Computed values

| Formula | Space group | Case | Functional | HSE06 antimony donor ionization energy [eV] | HSE06 defect acceptor level above the VBM [eV] | Deepest defect energy level above the VBM or below the CBM, whichever is closer (DFT-HSE06) [eV] |
|---|---|---|---|---|---|---|
| Mg2O6SnTi | R3 | Sb replacing Ti (Sb_Ti) | the study of a defect in HSE06 (with r²SCAN's lattice and size correction) | 0.60 | 4.47 | 0.60 |